DFT (PBE) run on LiCuSi [P-62m] finished: cell volume V (9 atoms) = 126.6 Å³, volume per atom = 14.06 Å³
DFT-LDA run on C34H42N6NiS4 [P-1, No. 2] (remark: doubtful: the cell isn't fully relaxed) finished: unit-cell volume = 801.3 Å³, number of formula units Z = 1, volume per atom = 9.210 Å³
PET-OMat-S (machine-learned potential) run on Cd2SSe [R-3m, No. 166] finished: unit cell volume (hexagonal axes) = 267.2 Å³, number of formula units Z = 3
r2SCAN meta-GGA run on BiCuSCl2 [Cmcm, No. 63] finished: unit-cell volume (Z = 4) = 438.8 Å³
r2SCAN+U run on MgNiCo2O6 [P-1, No. 2] finished: cell volume = 101.4 Å³, number of formula units Z = 1
SevenNet-0 (machine-learned potential) run on Y2CoAl4Ge2 [I4/mmm, No. 139] finished: unit cell volume (Z = 2) = 333.7 Å³
DFT (PBEsol) run on In3GaAlAs5 [R3m, No. 160] finished: cell volume V (hexagonal axes, 30 atoms) = 780.5 Å³, volume per atom = 26.02 Å³
r2SCAN meta-GGA run on HfZrN2 [Pmmn, No. 59] finished: volume of the unit cell = 94.28 Å³, number of formula units Z = 2, volume per atom = 11.78 Å³
r2SCAN meta-GGA run on CaPd7As2 [I4/mmm] finished: unit cell volume = 337.6 Å³, number of atoms in the cell = 20
HSE06 hybrid DFT run on Zn3Pb2SiP6 [C2, No. 5] finished: unit cell volume (24 atoms) = 530.8 Å³, volume per atom = 22.12 Å³
r2SCAN meta-GGA run on LaPdPtIn [P-6m2] finished: volume of the unit cell = 176.7 Å³, number of formula units Z = 2
PET-MAD-S 1.6 (machine-learned potential) run on CaMgF4 [P4/mmm] finished: conventional cell volume = 70.12 Å³, number of atoms in the cell = 6
MACE-MPA-0 (machine-learned potential) run on Ba2CaB6O12 [R-3, No. 148] finished: volume of the conventional unit cell (hexagonal axes) = 833.8 Å³, number of atoms in the cell = 63
r2SCAN meta-GGA run on AgTi3S6 [P-31m, No. 162] finished: unit cell volume (10 atoms) = 196.1 Å³
MACE-MPA-0 (machine-learned potential) run on TiRuNiAl [P4mm, No. 99] finished: unit cell volume = 54.10 Å³, number of atoms in the cell = 4
DFT (PBE) run on IrNiSi4 [R-3m, No. 166] finished: cell volume V (hexagonal axes, Z = 3) = 262.3 Å³